tetragonal SrLaMg2 (P4/mmm) was studied in DFT (r2SCAN), where its lightness (L*) equals 80, its color coordinate a* equals -2, its CIELAB yellow-blue coordinate b* equals 7 and its C*ab equals 7.

Within DFT (r2SCAN), monoclinic MgCuSi (C2/m) is found to have a lightness (L*) of 77, a color coordinate a* of 1, a CIELAB yellow-blue coordinate b* of -2 and a C*ab of 3.

Within r2SCAN+rVV10, Zn2SnTe4 (P-42m) is found to have a lightness (L*) of 63, a color coordinate a* of 1, a CIELAB yellow-blue coordinate b* of -5 and a C*ab of 5.

Within DFT (r2SCAN), tetragonal Ti2VRh (P4/mmm) is found to have a lightness (L*) of 78, a color coordinate a* of 2, a CIELAB yellow-blue coordinate b* of 7 and a C*ab of 7.

Within DFT (r2SCAN), tetragonal CaPd4Al8 (I4/mmm) is found to have a lightness (L*) of 77, a color coordinate a* of 1, a CIELAB yellow-blue coordinate b* of -1 and a C*ab of 1.

Within DFT (r2SCAN), cubic BaCu3P3 (Pm-3n) is found to have a lightness (L*) of 84, a color coordinate a* of -9, a CIELAB yellow-blue coordinate b* of 57 and a C*ab of 58.

tetragonal Ca2MgPd2Ga5 (P4/mbm) was studied in DFT (r2SCAN), where its lightness (L*) equals 85, its color coordinate a* equals -2, its CIELAB yellow-blue coordinate b* equals 3 and its C*ab equals 3.

orthorhombic BaMg5Sn2 (Immm) was studied in DFT (r2SCAN), where its lightness (L*) equals 81, its color coordinate a* equals 2, its CIELAB yellow-blue coordinate b* equals -4 and its C*ab equals 4.

Within DFT (r2SCAN), Ca2Ru2BP2 (C2/m) is found to have a lightness (L*) of 68, a color coordinate a* of 3, a CIELAB yellow-blue coordinate b* of -3 and a C*ab of 4.

Within DFT (r2SCAN), tetragonal Sc2ZrNi2 (P4/mbm) is found to have a lightness (L*) of 77, a color coordinate a* of 3, a CIELAB yellow-blue coordinate b* of 1 and a C*ab of 3.

orthorhombic Ta2Nb3 (Fmmm) was studied in DFT (r2SCAN), where its lightness (L*) equals 75, its color coordinate a* equals 3, its CIELAB yellow-blue coordinate b* equals -3 and its C*ab equals 4.

orthorhombic CaThB8 (Cmmm) was studied in DFT (r2SCAN), where its lightness (L*) equals 65, its color coordinate a* equals -3, its CIELAB yellow-blue coordinate b* equals 7 and its C*ab equals 8.

monoclinic Sr3In2Al2 (C2/m) was studied in DFT (r2SCAN), where its lightness (L*) equals 77, its color coordinate a* equals 0.00, its CIELAB yellow-blue coordinate b* equals 3 and its C*ab equals 3.

orthorhombic FeNi (Pmmn) was studied in DFT (r2SCAN), where its lightness (L*) equals 82, its color coordinate a* equals 1, its CIELAB yellow-blue coordinate b* equals 0.00 and its C*ab equals 1.

Within DFT (r2SCAN), hexagonal Nb4InAlC2 (P-6m2) is found to have a lightness (L*) of 73, a color coordinate a* of 0.00, a CIELAB yellow-blue coordinate b* of -3 and a C*ab of 3.

Within DFT (r2SCAN), tetragonal La2Pd3ZnAl4 (P-4m2) is found to have a lightness (L*) of 80, a color coordinate a* of 0.00, a CIELAB yellow-blue coordinate b* of 6 and a C*ab of 6.